Computed values

Compound, Symmetry, Theory, Result
KHgI, P4/nmm, r2SCAN+rVV10, conventional cell volume (6 atoms) 223.6 Å³
monoclinic Ba₈Cu₈KP₈, P2/m, r2SCAN+rVV10, unit cell volume (Z = 2) 1230 Å³
orthorhombic SnSe₂ (tin diselenide), Ibam, r2SCAN+D3(BJ), conventional cell volume (Z = 4) 393.9 Å³; volume per atom 32.82 Å³
ZnTiO3, Pnma, MACE-MPA-0 (machine-learned potential), cell volume V 205.2 Å³; number of atoms in the cell 20
tetragonal Au₂KSi₂, I4/mmm, DFT (PBEsol), cell volume V (10 atoms) 197.1 Å³
SrRuIrSi2, I-4m2, DFT (PBEsol), unit-cell volume (Z = 2) 175.7 Å³; volume per atom 17.57 Å³
TiMoTaSe6, P3m1, rVV10, unit cell volume 198.7 Å³; number of formula units Z 1
hexagonal Ca₃N₂ (calcium nitride), P6₃/mmc, DFT (PBEsol), unit cell volume 186.6 Å³; number of atoms in the cell 10; volume per atom 18.66 Å³
tetragonal LiMg₂Y₃, P4/mmm, DFT (PBEsol), volume of the conventional unit cell 156.2 Å³; number of formula units Z 1; volume per atom 26.04 Å³
MgCrFe2B4, Pmmm, SevenNet-0 (machine-learned potential), unit cell volume (8 atoms) 70.50 Å³
Pd8NiPt3, P1, SevenNet-l3i5 (machine-learned potential), conventional cell volume 182.5 Å³; number of formula units Z 1; volume per atom 15.21 Å³
SrCaO2, P-6m2, DFT (PBEsol), unit-cell volume 60.34 Å³; number of formula units Z 1
tetragonal Si₂Th₃, P4/mbm, BLYP, volume of the unit cell 270.9 Å³; number of atoms in the cell 10; volume per atom 27.09 Å³
monoclinic CdCl₈Li₂Pu, P2/m, r2SCAN+U, cell volume V 297.7 Å³; number of atoms in the cell 12
PdAl, R-3m, AM05, "unit cell volume (hexagonal axes, Z = 3) 86.64 Å³"
monoclinic Ag₂CdGeSe₃Te, Cm, DFT (r2SCAN), unit-cell volume 444.3 Å³; number of formula units Z 2; volume per atom 27.77 Å³